Calculated properties

formula; symmetry; case; method; S at carrier concentration 1e+18 cm⁻³ and T = 600 K [uV/K]; S at carrier concentration 1e+19 cm⁻³ and T = 600 K [uV/K]; S at carrier concentration 1e+20 cm⁻³ and T = 600 K [uV/K]; S at carrier concentration 1e+21 cm⁻³ and T = 600 K [uV/K]
alpha-Ca(BH₄)₂; Fddd; hole-type charge carriers; r²SCAN + spin-orbit coupling; 731; 533; 338; 160
cubic Cu₃VSe₄; P4̄3m; hole-type charge carriers; HSE06 + spin-orbit coupling; 646; 448; 260; 106